{"formula": "CaCl2F8", "sg": "P4/mcc", "xc": "PBE0", "total magnetic moment [μB per formula unit]": 0.00}
{"formula": "TbIrH3", "sg": "Cmcm", "xc": "DFT-r2SCAN", "remark": "4f moments left out", "total spin moment per formula unit [μB]": 0.00}
{"formula": "U2Ir2Ga", "sg": "P4/mbm", "xc": "DFT-r2SCAN", "remark": "another spin order may be lower", "magnetic moment per formula unit [μB]": 3.40}
{"formula": "Cu2ZnGeTe2S2", "sg": "P1", "xc": "r²SCAN+rVV10", "magnetic moment [μB/formula unit]": 0.00}